Calculations on monoclinic In₄PAs₂Sb (Pm) with PET-OMat-S+D3(BJ) (machine-learned potential) yield a volume of the conventional unit cell of 234.5 Å³ and a number of atoms in the cell of 8.
Calculations on KZnP (P63/mmc) with PBE+D4 yield a volume of the conventional unit cell of 145.3 Å³ and a number of atoms in the cell of 6.
With r2SCANh, we obtain for hexagonal KCuSe (P6₃/mmc) a volume of the conventional unit cell (Z = 2) of 144.5 Å³ and a volume per atom of 24.08 Å³.
Calculations on tetragonal PuMn₂Si₂ (I4/mmm) with r2SCAN meta-GGA yield a volume of the conventional unit cell of 169.3 Å³ and a number of formula units Z of 2.
Calculations on triclinic LiMgGaH₆ (P-1) with r2SCAN meta-GGA yield a volume of the conventional unit cell of 189.0 Å³, a number of formula units Z of 2 and a volume per atom of 10.50 Å³.
Calculations on CaNi3PdGa6 (Amm2) with r2SCAN meta-GGA yield a volume of the conventional unit cell (22 atoms) of 334.5 Å³.
With vdW-DF3-opt2, we obtain for Nb4SiS8F3 (R3m) a volume of the conventional unit cell (hexagonal axes) of 987.8 Å³ and a number of atoms in the cell of 48.
With DFT-LDA, we obtain for tetragonal LaRe₂B₂ (I4/mmm) a volume of the conventional unit cell (10 atoms) of 165.1 Å³.
With WC, we obtain for rhombohedral Cs₄BeBi₂ (R-3m) a volume of the conventional unit cell (hexagonal axes) of 1062 Å³, a number of formula units Z of 3 and a volume per atom of 50.56 Å³.
Calculations on TiSe (P63/mmc) with PET-OMAD-S (machine-learned potential) yield a volume of the conventional unit cell of 65.91 Å³ and a number of formula units Z of 2.
Calculations on cubic Laves phase YRh₂ with r2SCAN meta-GGA yield a volume of the conventional unit cell (Z = 8) of 422.2 Å³.
Calculations on BaEu2PdO5 (P4/mbm) with r2SCAN meta-GGA yield a volume of the conventional unit cell of 261.4 Å³, a number of atoms in the cell of 18 and a volume per atom of 14.52 Å³.
Calculations on trigonal Ca₂RuZn₆ (P-3m1) with r2SCAN meta-GGA yield a volume of the conventional unit cell (9 atoms) of 161.4 Å³ and a volume per atom of 17.93 Å³.
With PBE+D3(BJ), we obtain for trigonal PbHg₂SnO₅ (P3m1) a volume of the conventional unit cell (Z = 1) of 144.4 Å³.
Calculations on orthorhombic Ta₃WIr₄ (Pmmm) with r2SCAN meta-GGA yield a volume of the conventional unit cell of 124.9 Å³, a number of formula units Z of 1 and a volume per atom of 15.61 Å³.
With r2SCAN meta-GGA, we obtain for trigonal Re₅Os₃Pd₄ (P3m1) a volume of the conventional unit cell (Z = 1) of 174.2 Å³.